Computed values

W3MoS4Te4 in Cm, sheet, 1 layer; r2SCAN+rVV10; cleavage energy: 0.3 J/m²
GaAl<sub>3</sub>N<sub>3</sub>Sb in No. 156, nanosheet, 1 layer; rVV10 (remark: doubtful); cleavage energy: 0.6 J/m²